Computed values

With HSE06, we obtain for Li₂CaOSe (P4/mmm) a volume of the conventional unit cell of 77.09 Å³ and a number of atoms in the cell of 5.

With r2SCAN, we obtain for Ti₆CrOsRu₄ (Immm) (remark: doubtful) a volume of the conventional unit cell of 347.0 Å³ and a number of formula units Z of 2.

With HISS, we obtain for HfFeAg₄ (F4̄3m) a volume of the conventional unit cell of 441.5 Å³ and a number of formula units Z of 4.

With r2SCAN, we obtain for Ba₂PtZnP₂ (P6̄m2) a cell volume of 148.9 Å³ and a number of formula units Z of 1.

Calculations on Cd2Zn2S3Se (P3m1) with SCAN yield a volume of the conventional unit cell of 183.6 Å³ and a number of formula units Z of 1.

With PBEsol, we obtain for scheelite-type BaWO₄ a unit-cell volume (24 atoms) of 394.7 Å³.

Calculations on ordered In₄Se₁.₂₅S₁.₇₅ (Pm) with SevenNet-0 (machine-learned potential) (remark: doubtful: it relaxed to a cell whose proportions differ from the given one's by over 8%) yield a cell volume V (28 atoms) of 781.1 Å³.

Calculations on rocksalt YN with rVV10 yield a cell volume V of 119.7 Å³, a number of formula units Z of 4 and a volume per atom of 14.96 Å³.

With r²SCAN+D3(BJ), we obtain for ZnTe (R3̄m) a cell volume V (hexagonal axes) of 335.6 Å³, a number of formula units Z of 6 and a volume per atom of 27.97 Å³.

With r²SCAN+D3(BJ), we obtain for Hf₃S₃Se₂Te (P3m1) a cell volume V (Z = 1) of 219.8 Å³ and a volume per atom of 24.42 Å³.

With r²SCAN+rVV10, we obtain for Ca2PtSb2 (C2/m) a cell volume V of 505.4 Å³ and a number of formula units Z of 4.

With PBEsol, we obtain for Cu₇Ge (Fm3̄m) a volume of the conventional unit cell of 375.4 Å³ and a number of formula units Z of 4.